First-principles data

DFT-PBEsol run on ScFeC2 (Amm2) finished: ν_H = 0.277, polycrystalline longitudinal sound velocity = 7.990 km/s, speed of sound (shear waves, polycrystal) = 4.441 km/s, θ_D from the mean sound velocity = 678.1 K